Simulation summary

LiAmSe$_{2}$ (space group R$\bar{3}$m); r²SCAN; N(E$_{F}$) including spin-orbit coupling 0.60 per eV per atom